## Ca2RuGa3 (R-3m)
DFT-HSE06 results
cell volume (hexagonal axes, 18 atoms): 343.3 Å³
volume per atom: 19.07 Å³

## NbWIrCu (Pmm2)
BEEF-vdW results
cell volume: 60.82 Å³
number of formula units Z: 1

## Ti2BC (P2_1/m)
DFT-r2SCAN results
cell volume: 84.23 Å³
number of atoms in the cell: 8

## C5H3BrOS (P2_1/c)
HSE06+D3 results
cell volume (Z = 4): 625.7 Å³

## YAgCuIn (F-43m)
vdW-DF3-opt1 results
cell volume: 305.7 Å³
number of formula units Z: 4
volume per atom: 19.10 Å³

## D023 Pd3Tl
DFT-r2SCAN results
cell volume: 264.5 Å³
number of atoms in the cell: 16
volume per atom: 16.53 Å³

## MoNi3Ge2Si2 (Amm2)
SevenNet-0 (machine-learned potential) results
cell volume: 210.9 Å³
number of atoms in the cell: 16
volume per atom: 13.18 Å³

## RuCoPtNi (Pmmm)
DFT-PBE results
remark: doubtful
cell volume (Z = 1): 51.99 Å³

## YC2 (Cmmm)
DFT-PBEsol results
remark: doubtful: the cells may differ in a second way, such as a distortion that only some of them made, so their differences needn't come from the stated change
cell volume (Z = 2): 64.16 Å³

## RbBiMgSe3 (P21/m)
r²SCAN+rVV10 results
cell volume (12 atoms): 383.8 Å³

## VRu3Ir2 (Cmcm)
DFT-r2SCAN results
cell volume (48 atoms): 652.8 Å³

## In3AlSn4 (Cmmm)
DFT-PBEsol results
cell volume: 401.2 Å³
number of formula units Z: 2
volume per atom: 25.08 Å³

## CsReF6 (R-3m)
DFT-r2SCAN results
cell volume (hexagonal axes, Z = 3): 442.8 Å³

## corundum-type Ga2O3
r²SCAN+U results
cell volume (hexagonal axes, Z = 6): 289.2 Å³
volume per atom: 9.640 Å³

## Ag3CuAl3 (I4mm)
DFT-PBEsol results
cell volume (14 atoms): 213.3 Å³

## Ba2Sr2PbGeS8 (Pm)
DFT-PBEsol results
cell volume (14 atoms): 376.7 Å³
volume per atom: 26.91 Å³